DFT results

CoRhF$_6$ (R-3) / LDA+U / total magnetic moment: 3.95 μB per formula unit